First-principles data

- rhombohedral Co4Ni3Pd8Pt (R3m): EAM (force field) volume of the conventional unit cell (hexagonal axes, 48 atoms) 636.9 Å³
- monoclinic Ge8O47SeTi16 (Pm): HSE06 hybrid DFT volume of the conventional unit cell (Z = 1) 1409 Å³
- tetragonal SSeSr2 (P4/mmm): MS2 volume of the conventional unit cell 116.7 Å³, number of formula units Z 1
- chalcopyrite AgGaS2 (I-42d): AM05 volume of the conventional unit cell (Z = 4) 338.2 Å³
- K2ZnPo2 (Ibam): r2SCAN+rVV10 volume of the conventional unit cell 743.4 Å³, number of formula units Z 4, volume per atom 37.17 Å³
- orthorhombic Al2C6HfTa6 (Immm): DFT (PBEsol) volume of the conventional unit cell 379.5 Å³, number of atoms in the cell 30
- trigonal AlGa2N4Sc (P3m1): MACE-MPA-0 (machine-learned potential) volume of the conventional unit cell 96.77 Å³, number of atoms in the cell 8, volume per atom 12.10 Å³
- γ-CuTi-type AgTi: HISS volume of the conventional unit cell 68.93 Å³, number of atoms in the cell 4
- tetragonal Cl2K2PbTe (I4/mmm): r2SCAN+rVV10 volume of the conventional unit cell (12 atoms) 389.6 Å³
- tetragonal Ta2W (I4/mmm): EAM (force field) volume of the conventional unit cell 103.0 Å³, number of atoms in the cell 6
- hexagonal ReS2Se2W (P-6m2): PBE+D3(BJ) volume of the conventional unit cell 112.5 Å³, number of formula units Z 1
- Hf2PdAl3 (R-3m): r2SCAN+D3(BJ) volume of the conventional unit cell (hexagonal axes) 299.8 Å³, number of formula units Z 3, volume per atom 16.66 Å³
- monoclinic ClTe (C2/m): PET-MAD-S 1.6+D3(BJ) (machine-learned potential) volume of the conventional unit cell (16 atoms) 467.9 Å³, volume per atom 29.24 Å³
- rhombohedral Cu4MgTi3 (R-3m): EAM (force field) volume of the conventional unit cell (hexagonal axes, 24 atoms) 371.5 Å³, volume per atom 15.48 Å³
- monoclinic Nd5O12V2 (C2/m): r2SCAN meta-GGA volume of the conventional unit cell 536.9 Å³, number of atoms in the cell 38, volume per atom 14.13 Å³
- trigonal Ge2In2La (P-3m1): BEEF-vdW volume of the conventional unit cell (Z = 1) 136.0 Å³, volume per atom 27.19 Å³
- Os2TiSi (Fm-3m): r2SCAN meta-GGA volume of the conventional unit cell (16 atoms) 216.3 Å³
- monoclinic In2SbSe (C2/m): HSE12s+SOC volume of the conventional unit cell 210.3 Å³, number of formula units Z 2, volume per atom 26.28 Å³
- orthorhombic Ba2O9SrTi3 (Cmmm): SevenNet-l3i5 (machine-learned potential) volume of the conventional unit cell (30 atoms) 385.4 Å³, volume per atom 12.85 Å³
- monoclinic Cs2Fe2O7W (C2): DFT (PBE) volume of the conventional unit cell 512.4 Å³, number of atoms in the cell 24, volume per atom 21.35 Å³
- CoPtGeSi (P4mm): PET-OMat-S (machine-learned potential) volume of the conventional unit cell 55.43 Å³, number of atoms in the cell 4
- BiF3 (Cmcm): PET-MAD-S 1.6 (machine-learned potential) volume of the conventional unit cell (16 atoms) 216.2 Å³
- Ca4TaNbAs6 (C2): DFT (PBEsol) volume of the conventional unit cell (24 atoms) 655.7 Å³
- (H3O)CoBr3 (R3c): r2SCAN meta-GGA volume of the conventional unit cell (hexagonal axes) 796.3 Å³, number of atoms in the cell 48
- monoclinic Al2AsGaSb2 (Cm): DFT-LDA volume of the conventional unit cell (12 atoms) 313.0 Å³
- orthorhombic GeIr3Y4 (Amm2): r2SCAN meta-GGA volume of the conventional unit cell 352.5 Å³, number of formula units Z 2
- rhombohedral CoCu4Ni3 (R3m): EAM (force field) volume of the conventional unit cell (hexagonal axes) 272.8 Å³, number of formula units Z 3
- Pb2CdSn2S5 (R-3m): PET-MAD-S 1.6 (machine-learned potential) volume of the conventional unit cell (hexagonal axes) 737.5 Å³, number of atoms in the cell 30
- orthorhombic CsMgP3Zn3 (Pmm2): r2SCAN meta-GGA volume of the conventional unit cell (Z = 1) 178.3 Å³
- tetragonal BaI2Na4S2 (P4/mmm): DFT (PBEsol) volume of the conventional unit cell (Z = 1) 302.7 Å³
- hexagonal HLaTe (P-6m2): r2SCAN meta-GGA volume of the conventional unit cell (Z = 1) 69.33 Å³
- monoclinic Nb2PtTe6 (C2/m): r2SCAN+D3(BJ) volume of the conventional unit cell 474.6 Å³, number of formula units Z 2